DFT results

1. amorphous Ta59Al18Zr18Ba5 oxide: r2SCAN+rVV10 (remark: a learned potential made the glass) lattice vibrational entropy at 300 K 2.36 k_B per atom, zero-point energy (ZPE) 73.1 meV per atom
2. hexagonal Ir6NbTa (No. 187): PBEsol+DMFT Sommerfeld coefficient γ 6.520 mJ/(mol K²)
3. rhombohedral SSe3Sr4 (No. 166): r2SCAN+rVV10 isochoric molar heat capacity at 50 K 76.8 J/(mol K), isochoric molar heat capacity at 100 K 148.8 J/(mol K), isochoric molar heat capacity at 200 K 184.0 J/(mol K), isochoric molar heat capacity at 298 K 192.8 J/(mol K), isochoric molar heat capacity at 600 K 197.6 J/(mol K), isochoric molar heat capacity at 1000 K 199.2 J/(mol K)
4. half-Heusler TiPtGe (F-43m): PET-OMAD-S (machine-learned potential) mean coefficient of linear thermal expansion at T = 300 K 7.385 10⁻⁶/K, mode-averaged Grüneisen parameter at T = 300 K 1.563, Cp at 300 K 70.14 J/(mol K), third-law entropy at 298.15 K 92.97 J/(mol K)
5. Ag3Bi8S13 (C2/m): r2SCAN+rVV10 energy above the convex hull 38 meV per atom, cohesive energy per atom 3.27 eV atom⁻¹, D(EF) 0.14 per eV per atom, unenhanced Sommerfeld coefficient γ 7.9 mJ/(mol K²), mass density 6.95 g/cm^3, formation energy E_f calculated with spin–orbit coupling (SOC) -0.274 eV atom⁻¹
6. In2Ga2ZnO7 glass: r2SCAN+rVV10 (remark: a learned potential made the glass) lattice vibrational entropy at 300 K 2.59 k_B per atom, zero-point energy (ZPE) 63.9 meV per atom
7. trigonal LaRh3Y2 (No. 164): DFT-r2SCAN energy above the convex hull 77 meV per atom, cohesive energy per atom 5.53 eV atom⁻¹, D(EF) 0.53 per eV per atom, unenhanced Sommerfeld coefficient γ 7.56 mJ/(mol K²), mass density 8.25 g/cm^3
8. monoclinic O5Pd3Sn (No. 10): PET-MAD, harmonic, at constant volume, on a structure that the potential relaxed and DFT didn't harmonic heat capacity at 298 K by a learned potential 171.0 J/(mol K)
9. monoclinic Ca4Hf4O11 (No. 6): DFT-r2SCAN isochoric molar heat capacity at 50 K 68 J/(mol K), isochoric molar heat capacity at 100 K 180 J/(mol K), isochoric molar heat capacity at 200 K 321 J/(mol K), isochoric molar heat capacity at 298 K 386 J/(mol K), isochoric molar heat capacity at 600 K 446 J/(mol K), isochoric molar heat capacity at 1000 K 464 J/(mol K)
10. MgPtTeO6 (P42nm): DFT-r2SCAN isochoric molar heat capacity at 50 K 15.3 J/(mol K), isochoric molar heat capacity at 100 K 54.0 J/(mol K), isochoric molar heat capacity at 200 K 118.8 J/(mol K), isochoric molar heat capacity at 298 K 158.4 J/(mol K), isochoric molar heat capacity at 600 K 203.4 J/(mol K), isochoric molar heat capacity at 1000 K 216.0 J/(mol K)
11. rhombohedral InLa2Mg16 (No. 160): DFT-r2SCAN energy above the convex hull 9 meV per atom, cohesive energy per atom 2.11 eV atom⁻¹, D(EF) 0.29 per eV per atom, unenhanced Sommerfeld coefficient γ 13.1 mJ/(mol K²), mass density 2.78 g/cm^3
12. TaMnAl2 (P4mm): DFT-r2SCAN energy above the convex hull 196 meV per atom, cohesive energy per atom 4.75 eV atom⁻¹, D(EF) 0.46 per eV per atom, unenhanced Sommerfeld coefficient γ 4.32 mJ/(mol K²), mass density 8.35 g/cm^3, formation energy E_f calculated with spin–orbit coupling (SOC) -0.163 eV atom⁻¹
13. tetragonal Bi2CuSc (No. 129): DFT-r2SCAN energy above the convex hull 162 meV per atom, cohesive energy per atom 3.39 eV atom⁻¹, D(EF) 0.32 per eV per atom, unenhanced Sommerfeld coefficient γ 3.04 mJ/(mol K²), mass density 9.53 g/cm^3, formation energy E_f calculated with spin–orbit coupling (SOC) -0.227 eV atom⁻¹
14. tetragonal MnNi2Si (No. 123): DFT-r2SCAN energy above the convex hull 112 meV per atom, cohesive energy per atom 4.70 eV atom⁻¹, D(EF) 0.43 per eV per atom, unenhanced Sommerfeld coefficient γ 4.00 mJ/(mol K²), mass density 7.30 g/cm^3
15. monoclinic Se3V2 (No. 8), (010) surface plane, film thickness 10.3 Å: PBEsol+DMFT Sommerfeld coefficient γ 19.295 mJ/(mol K²)
16. tetragonal FeTaZr2 (No. 99), (110) surface plane, film thickness 6.6 Å: PBEsol+DMFT Sommerfeld coefficient γ 11.560 mJ/(mol K²)